First-principles data

r²SCAN gives CaLa3Co in Pm-3m, cubic an interband ε2 (3 eV) of 11 and an interband ε2 (5 eV) of 2.8.
r2SCAN + SOC gives electrons in DyCuPb in P63mc (remark: The undoped crystal's own electrons and holes change the coefficient by 10 μV/K or more up to 10²¹ per cm³ at 300 K, up to 10²¹ at 600 K and up to 10²¹ at 900 K, and the second set's often at heavier doping and lower temperature too. Those values hang on the overlap, and on giving electrons and holes the same relaxation time. r2SCAN can close a real gap. In the DFT code and without spin-orbit coupling, HSE06 gives these bands no gap) a highest power factor over relaxation time (300 K) of 2.1 ×10¹⁰ W/(m K² s), a highest power factor over relaxation time (600 K) of 8.3 ×10¹⁰ W/(m K² s) and a highest power factor over relaxation time (900 K) of 16 ×10¹⁰ W/(m K² s).
PBEsol gives MgHg3S4 in R3m a volume of 25 Å³ per atom.
r2SCAN + SOC predicts that BiInSeS2 in P2_1/m, monoclinic has a valence spin splitting of 0.00 meV, a valence spin splitting coefficient α of 0.00 eV Å, a conduction spin splitting of 0.00 meV and a conduction spin splitting coefficient α of 0.00 eV Å.
r2SCAN+rVV10 with HSE06 band edges gives interstitial Sc in Sc2GeTe4 in C2/m (in the growth that favours it most) (remark: further charges may be stable) a formation energy with Fermi level at valence band top (charge +3) of 0.16 eV and a formation energy with Fermi level at valence band top (charge +2) of 0.67 eV.
r2SCAN+U+rVV10 predicts that MgMnCl4 in R-3m, rhombohedral has an energy above hull of 1 meV/atom and a density of 2.72 g/cm³.
r²SCAN gives ZnPbP8 in P2_1/m, monoclinic a formation energy of -0.1 eV per atom.
r²SCAN predicts that SrIr2In2 in I4/mmm, tetragonal has a superconducting temperature at other mu star (0.10) of 0.00 K and a superconducting temperature at other mu star (0.16) of 0.00 K.
HSE06 gives the point defect Sr_{Ag} in AgIn5Se8 in P-42m, tetragonal a transition level above valence band (+1/0) of 1.17 eV and a transition level below conduction band (+1/0) of 0.02 eV.
r2SCAN+rVV10 gives CuAl5Te8 in P-42m, tetragonal an energy above hull of 8 meV/atom, a cohesive energy of 3.55 eV/atom, a density of 4.80 g/cm³ and a formation energy with spin-orbit coupling of -0.473 eV/atom.
HSE06 + SOC predicts that p-type conduction in Cu3AuS2 in P1, triclinic has a Seebeck coefficient at 900 K (doping 1e+18 per cm³) of 574 μV/K, a Seebeck coefficient at 900 K (doping 1e+19 per cm³) of 385 μV/K, a Seebeck coefficient at 900 K (doping 1e+20 per cm³) of 202 μV/K and a Seebeck coefficient at 900 K (doping 1e+21 per cm³) of 98 μV/K.
r2SCAN+rVV10 predicts that titanium(IV) selenide (TiSe2) in P-31m, trigonal has a magnetic moment of 0.0 μB per atom.